Simulation summary

r²SCAN gives rhombohedral PSrY2 in No. 166 a volume of the conventional unit cell (hexagonal axes, Z = 3) of 408.8 Å³.
PBEsol0+SOC gives PtS in P42/mmc a volume of the conventional unit cell of 72.62 Å³, a number of atoms in the cell of 4 and a volume per atom of 18.16 Å³.
r²SCAN+rVV10 predicts that trigonal Ba2Cl2Se in No. 164 has a volume of the conventional unit cell (5 atoms) of 168.5 Å³ and a volume per atom of 33.70 Å³.
LDA gives trigonal S5Sn3Te in No. 157 a volume of the conventional unit cell of 210.8 Å³ and a number of formula units Z of 1.
r²SCAN predicts that rhabdophane-type neodymium(III) phosphate has a volume of the conventional unit cell of 279.9 Å³ and a number of formula units Z of 3.
r²SCAN predicts that orthorhombic Ba3Si3Zn in No. 44 has a volume of the conventional unit cell (14 atoms) of 415.4 Å³ and a volume per atom of 29.67 Å³.
HSE06 predicts that orthorhombic BiCa2CsO5 in No. 71 has a volume of the conventional unit cell of 288.6 Å³ and a number of atoms in the cell of 18.
PBEsol gives monoclinic BiCK2O7P in No. 11 a volume of the conventional unit cell (24 atoms) of 408.1 Å³ and a volume per atom of 17.00 Å³.
LDA predicts that hexagonal AsCSc2 in No. 194 has a volume of the conventional unit cell (8 atoms) of 123.6 Å³ and a volume per atom of 15.45 Å³.
PET-OMAD-S (machine-learned potential) gives orthorhombic silver indium disulfide in No. 31 a volume of the conventional unit cell (Z = 2) of 193.4 Å³ and a volume per atom of 24.17 Å³.
r²SCAN gives HfPd3 in Pm-3m a volume of the conventional unit cell (4 atoms) of 63.10 Å³.
r²SCAN gives Ba7In3O2 in I4/mmm a volume of the conventional unit cell of 869.5 Å³ and a number of atoms in the cell of 24.
HSE06 gives cubic AgNiV6 in No. 200 a volume of the conventional unit cell of 105.6 Å³ and a number of formula units Z of 1.
PET-OMAD-S (machine-learned potential) gives monoclinic AlGa2In3Sb6 in No. 8 a volume of the conventional unit cell of 757.5 Å³, a number of formula units Z of 2 and a volume per atom of 31.56 Å³.
PBE gives Mn2PdZn in P4/mmm (remark: not the ground state) a volume of the conventional unit cell (4 atoms) of 58.69 Å³ and a volume per atom of 14.67 Å³.
PET-OMAD-S (machine-learned potential) gives monoclinic Ca2Se5W in No. 5 a volume of the conventional unit cell (16 atoms) of 462.1 Å³.
HSE06 gives LiGdPtGe2 in I-4m2 a volume of the conventional unit cell of 178.7 Å³ and a number of formula units Z of 2.
SevenNet-l3i5 (machine-learned potential) gives tetragonal GeVY in No. 129 a volume of the conventional unit cell of 118.6 Å³, a number of formula units Z of 2 and a volume per atom of 19.77 Å³.
MS2 gives YPd2Zn in Fm-3m a volume of the conventional unit cell of 279.2 Å³, a number of atoms in the cell of 16 and a volume per atom of 17.45 Å³.
PW91 gives tetragonal O6ScSr2V in No. 87 a volume of the conventional unit cell of 249.4 Å³, a number of formula units Z of 2 and a volume per atom of 12.47 Å³.
LDA gives trigonal HfMoP4Ta2 in No. 156 a volume of the conventional unit cell of 123.1 Å³ and a number of atoms in the cell of 8.
PBE0 predicts that bixbyite lanthanum sesquioxide has a volume of the conventional unit cell of 1462 Å³ and a number of atoms in the cell of 80.
PBEsol gives tetragonal BrClCs2 in No. 123 a volume of the conventional unit cell of 143.9 Å³ and a number of formula units Z of 1.
MACE-MPA-0 (machine-learned potential) gives triclinic GdO12Sc5Te in No. 1 a volume of the conventional unit cell of 232.1 Å³ and a number of atoms in the cell of 19.
HISS gives hexagonal IrLu in No. 194 (remark: doubtful: it relaxed to a cell whose proportions differ from the given one's by over 8%) a volume of the conventional unit cell of 85.20 Å³ and a number of atoms in the cell of 4.
PET-OMat-S (machine-learned potential) predicts that hexagonal GeLiY in No. 186 has a volume of the conventional unit cell of 120.6 Å³, a number of formula units Z of 2 and a volume per atom of 20.10 Å³.
TM gives cubic Co2W in No. 227 (remark: doubtful) a volume of the conventional unit cell of 282.8 Å³, a number of atoms in the cell of 24 and a volume per atom of 11.78 Å³.
PET-MAD-S 1.6 (machine-learned potential) gives rhombohedral BeS3SeZn3 in No. 160 a volume of the conventional unit cell (hexagonal axes, 24 atoms) of 454.1 Å³.
rigid-ion Morse (force field) gives orthorhombic GeO4Si in No. 71 a volume of the conventional unit cell of 426.5 Å³ and a number of atoms in the cell of 48.
MACE-MPA-0 (machine-learned potential) gives tetragonal NbO8Zr3 in No. 139 a volume of the conventional unit cell (24 atoms) of 268.7 Å³.
r²SCAN+U gives orthorhombic Fe2O4Pb in No. 40 a volume of the conventional unit cell of 435.7 Å³, a number of atoms in the cell of 28 and a volume per atom of 15.56 Å³.
r²SCAN gives spinel MgO4Rh2 a volume of the conventional unit cell of 624.4 Å³ and a number of formula units Z of 8.